DFT results

Task: estimate the r²SCAN result for Cs2H6TeO6Cl2 (space group P21/c).
Answer: CV,m at 50 K 94 J/(mol K), CV,m at 100 K 151 J/(mol K), CV,m at 200 K 221 J/(mol K), CV,m at 298 K 267 J/(mol K), CV,m at 600 K 333 J/(mol K) and CV,m at 1000 K 366 J/(mol K)

Q: What does r²SCAN give for orthorhombic Y₂TiO₅?
A: The CV,m at 50 K is 16.8 J/(mol K), the CV,m at 100 K is 58.4 J/(mol K), the CV,m at 200 K is 121.6 J/(mol K), the CV,m at 298 K is 153.6 J/(mol K), the CV,m at 600 K is 184.8 J/(mol K) and the CV,m at 1000 K is 194.4 J/(mol K).

Task: estimate the r2SCAN+U result for Ti₂VO₆ (space group #58).
Answer: CV,m at 50 K 14.4 J/(mol K), CV,m at 100 K 52.2 J/(mol K), CV,m at 200 K 124.2 J/(mol K), CV,m at 298 K 164.7 J/(mol K), CV,m at 600 K 206.1 J/(mol K) and CV,m at 1000 K 216.9 J/(mol K)

Task: estimate the r²SCAN result for BaMg₂Hf₂O₇ (space group #139).
Answer: CV,m at 50 K 38 J/(mol K), CV,m at 100 K 103 J/(mol K), CV,m at 200 K 193 J/(mol K), CV,m at 298 K 238 J/(mol K), CV,m at 600 K 281 J/(mol K) and CV,m at 1000 K 293 J/(mol K)

Q: What does r2SCAN+U+rVV10 give for MgV8O20 (space group Pm)?
A: The CV,m at 50 K is 75 J/(mol K), the CV,m at 100 K is 206 J/(mol K), the CV,m at 200 K is 406 J/(mol K), the CV,m at 298 K is 516 J/(mol K), the CV,m at 600 K is 650 J/(mol K) and the CV,m at 1000 K is 693 J/(mol K).

Task: estimate the r²SCAN result for LiGaCl₃ (space group #62).
Answer: CV,m at 50 K 40.5 J/(mol K), CV,m at 100 K 78.5 J/(mol K), CV,m at 200 K 107.5 J/(mol K), CV,m at 298 K 116.0 J/(mol K), CV,m at 600 K 122.5 J/(mol K) and CV,m at 1000 K 124.0 J/(mol K)

Task: estimate the r²SCAN result for ScPtIn (space group #189).
Answer: CV,m at 50 K 29.7 J/(mol K), CV,m at 100 K 55.2 J/(mol K), CV,m at 200 K 68.7 J/(mol K), CV,m at 298 K 72.0 J/(mol K), CV,m at 600 K 74.1 J/(mol K) and CV,m at 1000 K 74.7 J/(mol K)

In the lab, Ni3B (Pnma) shows a heat capacity of 89.6 J/(mol K) (298 K).
Task: estimate the r²SCAN result for trinickel boride (Ni3B) (space group #63).
Answer: CV,m at 50 K 12.8 J/(mol K), CV,m at 100 K 40.8 J/(mol K), CV,m at 200 K 71.6 J/(mol K), CV,m at 298 K 84.0 J/(mol K), CV,m at 600 K 95.2 J/(mol K) and CV,m at 1000 K 98.0 J/(mol K)